Simulation summary

[r2SCAN with HSE06 band edges] tetragonal Ag6 O8 Se1 Si1 (I4_1/amd), B substitutional on Si (BSi): number of unpaired electrons in the 0 charge state = 1
[r2SCAN with HSE06 band edges] alpha-copper(I) gallium oxide, missing O atom (VO) (remark: further charges may be stable): number of unpaired electrons in the +2 charge state = 0.00, number of unpaired electrons in the +1 charge state = 1, number of unpaired electrons in the 0 charge state = 0.00
[r2SCAN with HSE06 band edges] hexagonal-diamond Ge (P63/mmc), N on Ge's site: number of unpaired electrons in the 0 charge state = 1, number of unpaired electrons in the -1 charge state = 0.00
[r2SCAN with HSE06 band edges] monoclinic O9 Ta2 Te2 (P2_1/c), Sb substitutional on Te (SbTe), site 4e at 0.13 0.64 0.82: number of unpaired electrons in the +1 charge state = 0.00, number of unpaired electrons in the 0 charge state = 1, number of unpaired electrons in the -1 charge state = 0.00
[r2SCAN+rVV10 with HSE06 band edges] wurtz-kesterite Ag2CdSnS4, missing Cd atom (VCd): number of unpaired electrons in the 0 charge state = 0.00, number of unpaired electrons in the -1 charge state = 1, number of unpaired electrons in the -2 charge state = 0.00
[r2SCAN with HSE06 band edges] CaAg2O4 (I41/a), Li on Ca's site (remark: further charges may be stable): number of unpaired electrons in the 0 charge state = 1, number of unpaired electrons in the -1 charge state = 0.00
[r2SCAN with HSE06 band edges] tetragonal O6 Rh1 Sr2 Ta1 (I4/m), missing Rh atom (VRh) (remark: further charges may be stable): number of unpaired electrons in the -2 charge state = 1, number of unpaired electrons in the -3 charge state = 0.00
[r2SCAN with HSE06 band edges] monoclinic Bi1 La1 O4 (C2/c), Fe substitutional on Bi (FeBi) (remark: further charges may be stable): number of unpaired electrons in the +2 charge state = 1, number of unpaired electrons in the +1 charge state = 2, number of unpaired electrons in the 0 charge state = 3, number of unpaired electrons in the -1 charge state = 4, number of unpaired electrons in the -3 charge state = 4
[r2SCAN with HSE06 band edges] cubic Li3AlN2 (lithium aluminum nitride) (Ia-3), N antisite on the Al site (NAl): number of unpaired electrons in the +2 charge state = 0.00, number of unpaired electrons in the +1 charge state = 1, number of unpaired electrons in the 0 charge state = 0.00, number of unpaired electrons in the -2 charge state = 2, number of unpaired electrons in the -3 charge state = 1
[r2SCAN with HSE06 band edges] tetragonal Cu2 Hg1 O4 (I4_1/a), Cu antisite on the Hg site (CuHg): number of unpaired electrons in the 0 charge state = 1, number of unpaired electrons in the -1 charge state = 0.00
[r2SCAN with HSE06 band edges] cubic UO3 (uranyl oxide) (Pm-3m), Ta substitutional on U (TaU) (remark: The perfect crystal gains by a distortion that a defect or a carrier set off in another calculation, so it is probably unstable at 0 K, and these numbers are for the undistorted form): number of unpaired electrons in the 0 charge state = 1, number of unpaired electrons in the -1 charge state = 0.00
[r2SCAN with HSE06 band edges] HfO2 (Pca21), interstitial C: number of unpaired electrons in the +4 charge state = 0.00, number of unpaired electrons in the +2 charge state = 0.00, number of unpaired electrons in the +1 charge state = 1, number of unpaired electrons in the 0 charge state = 0.00, number of unpaired electrons in the -1 charge state = 1, number of unpaired electrons in the -2 charge state = 0.00
[r2SCAN+rVV10 with HSE06 band edges] monoclinic AgAuCl4 (silver tetrachloroaurate) (C2/c), missing Cl atom (VCl), site 8f at 0.14 0.32 0.65: number of unpaired electrons in the 0 charge state = 1, number of unpaired electrons in the -1 charge state = 0.00
[r2SCAN+rVV10 with HSE06 band edges] CsHoCdTe3 (Cmcm), Cd vacancy: number of unpaired electrons in the 0 charge state = 0.00, number of unpaired electrons in the -1 charge state = 1, number of unpaired electrons in the -2 charge state = 0.00
[r2SCAN+rVV10 with HSE06 band edges] orthorhombic F2 N1 P1 (Cmc2_1), missing F atom (VF) (remark: further charges may be stable): number of unpaired electrons in the +1 charge state = 0.00, number of unpaired electrons in the 0 charge state = 1, number of unpaired electrons in the -1 charge state = 0.00
[r2SCAN with HSE06 band edges] tetragonal Al1 Ga1 S4 Sr1 (P4/nbm), Ga antisite on the Al site (GaAl): number of unpaired electrons in the +1 charge state = 1, number of unpaired electrons in the 0 charge state = 0.00
[r2SCAN with HSE06 band edges] Ag2MgSnS4 (P-42m), Sb on Sn's site: number of unpaired electrons in the +1 charge state = 0.00, number of unpaired electrons in the 0 charge state = 1, number of unpaired electrons in the -1 charge state = 0.00
[r2SCAN+rVV10 with HSE06 band edges] tetragonal Ag1 Te2 Y1 (P-42_1m), Te interstitial (Te_i): number of unpaired electrons in the 0 charge state = 0.00, number of unpaired electrons in the -1 charge state = 1, number of unpaired electrons in the -2 charge state = 0.00
[r2SCAN with HSE06 band edges] Ca3In2Si3O12 garnet, missing Si atom (VSi) (remark: further charges may be stable): number of unpaired electrons in the +3 charge state = 1, number of unpaired electrons in the +2 charge state = 0.00, number of unpaired electrons in the +1 charge state = 1, number of unpaired electrons in the 0 charge state = 0.00, number of unpaired electrons in the -3 charge state = 1, number of unpaired electrons in the -4 charge state = 0.00
[r2SCAN with HSE06 band edges] monoclinic Ba2 La1 Nb1 O6 (C2/m), W substitutional on Nb (WNb) (remark: further charges may be stable): number of unpaired electrons in the +1 charge state = 0.00, number of unpaired electrons in the 0 charge state = 1
[r2SCAN with HSE06 band edges] tetragonal Ag1 Al1 S4 Zn2 (I-42m), N substitutional on S (NS) (remark: further charges may be stable): number of unpaired electrons in the 0 charge state = 1, number of unpaired electrons in the -1 charge state = 0.00
[r2SCAN with HSE06 band edges] tetragonal Ag2 Li1 P1 S4 (I-42m), As substitutional on S (AsS): number of unpaired electrons in the 0 charge state = 1, number of unpaired electrons in the -1 charge state = 0.00
[r2SCAN+rVV10 with HSE06 band edges] rhombohedral Al1 As1 Cd1 Se1 (R3m), missing Cd atom (VCd) (remark: further charges may be stable): number of unpaired electrons in the -1 charge state = 1, number of unpaired electrons in the -2 charge state = 0.00
[r2SCAN+rVV10 with HSE06 band edges] orthorhombic Ag1 Ba1 Te3 Y1 (Cmcm), Co substitutional on Y (CoY) (remark: further charges may be stable): number of unpaired electrons in the -1 charge state = 3, number of unpaired electrons in the -2 charge state = 2
[r2SCAN with HSE06 band edges] trigonal Ba1 Ca2 Mg1 O8 Si2 (P-3), Al substitutional on Si (AlSi): number of unpaired electrons in the 0 charge state = 1, number of unpaired electrons in the -1 charge state = 0.00
[r2SCAN with HSE06 band edges] tetragonal Mg2TiO4 (dimagnesium titanate) (P4_122), H interstitial defect (H_i): number of unpaired electrons in the +1 charge state = 0.00, number of unpaired electrons in the 0 charge state = 1, number of unpaired electrons in the -1 charge state = 0.00
[r2SCAN with HSE06 band edges] diamond cubic elemental silicon (Fd-3m), Ta interstitial defect (Ta_i): number of unpaired electrons in the +2 charge state = 3, number of unpaired electrons in the 0 charge state = 1, number of unpaired electrons in the -1 charge state = 0.00
[r2SCAN with HSE06 band edges] monoclinic Pr2(HPO3)3·H2O (P2_1/c), missing H atom (VH), site 4e at 0.14 0.75 0.33: number of unpaired electrons in the +1 charge state = 0.00, number of unpaired electrons in the 0 charge state = 1, number of unpaired electrons in the -1 charge state = 0.00
[r2SCAN with HSE06 band edges] orthorhombic SrY2O4 (strontium yttrate) (Cmcm), missing Y atom (VY): number of unpaired electrons in the +3 charge state = 0.00, number of unpaired electrons in the +2 charge state = 1, number of unpaired electrons in the 0 charge state = 1, number of unpaired electrons in the -1 charge state = 0.00, number of unpaired electrons in the -2 charge state = 1, number of unpaired electrons in the -3 charge state = 0.00
[r2SCAN with HSE06 band edges] low quartz (silicon dioxide), Pt substitutional on Si (PtSi): number of unpaired electrons in the +2 charge state = 0.00, number of unpaired electrons in the +1 charge state = 1, number of unpaired electrons in the 0 charge state = 2, number of unpaired electrons in the -1 charge state = 1, number of unpaired electrons in the -2 charge state = 0.00, number of unpaired electrons in the -3 charge state = 1
[r2SCAN+rVV10 with HSE06 band edges] β-gallium monosulfide (P6_3/mmc), N substitutional on S (NS): number of unpaired electrons in the 0 charge state = 1, number of unpaired electrons in the -1 charge state = 0.00
[r2SCAN with HSE06 band edges] tetragonal Al7 F1 O16 Sr6 (I-42d), La substitutional on Sr (LaSr), site 8c at 0 0 0.3 (remark: further charges may be stable): number of unpaired electrons in the +1 charge state = 0.00, number of unpaired electrons in the 0 charge state = 1